compound & space group & theory & result \\
\hline
Pd5Cu6Zn & Immm & r²SCAN & interband ε2 (0.5 eV) 40; interband ε2 (0.75 eV) 21; interband ε2 (1 eV) 23; interband ε2 (1.25 eV) 23; interband ε2 (1.5 eV) 24; interband ε2 (2 eV) 17 \\
CaPd2InGa & P4/nmm & r²SCAN & interband ε2 (0.5 eV) 88; interband ε2 (0.75 eV) 54; interband ε2 (1 eV) 32; interband ε2 (1.25 eV) 23; interband ε2 (1.5 eV) 16; interband ε2 (2 eV) 9.3 \\
SrPt6Au6 & Immm & r²SCAN & interband ε2 (3 eV) 9.6; interband ε2 (5 eV) 6.4 \\
PdCuAg2 & P4/mmm & r²SCAN & interband ε2 (0.5 eV) 5.3; interband ε2 (0.75 eV) 2.8; interband ε2 (1 eV) 9.1; interband ε2 (1.25 eV) 17; interband ε2 (1.5 eV) 18; interband ε2 (2 eV) 12 \\
YGaSi & Imma & r²SCAN & interband ε2 (3 eV) 15; interband ε2 (5 eV) 9.3 \\
BaYPt & P4/nmm & r²SCAN & interband ε2 (3 eV) 7.0; interband ε2 (5 eV) 6.9 \\
NbCoZn2 & F-43m & r²SCAN & interband ε2 (0.5 eV) 38; interband ε2 (0.75 eV) 19; interband ε2 (1 eV) 39; interband ε2 (1.25 eV) 48; interband ε2 (1.5 eV) 43; interband ε2 (2 eV) 29 \\
SrPt2Al9 & I4_1/amd & r²SCAN & interband ε2 (0.5 eV) 95; interband ε2 (0.75 eV) 66; interband ε2 (1 eV) 55; interband ε2 (1.25 eV) 46; interband ε2 (1.5 eV) 36; interband ε2 (2 eV) 26 \\
La2Ir4Ge3As & P-4m2 & r²SCAN & interband ε2 (3 eV) 12; interband ε2 (5 eV) 11 \\
La6AlSe5 & C2/m & r2SCAN+rVV10 & interband ε2 (3 eV) 3.3; interband ε2 (5 eV) 7.2 \\
Hf2Ag & I4/mmm & r²SCAN & interband ε2 (0.5 eV) 22; interband ε2 (0.75 eV) 34; interband ε2 (1 eV) 37; interband ε2 (1.25 eV) 25; interband ε2 (1.5 eV) 27; interband ε2 (2 eV) 18 \\
Ba2CuAu2 & C2/m & r²SCAN & interband ε2 (0.5 eV) 53; interband ε2 (0.75 eV) 33; interband ε2 (1 eV) 24; interband ε2 (1.25 eV) 19; interband ε2 (1.5 eV) 18; interband ε2 (2 eV) 11 \\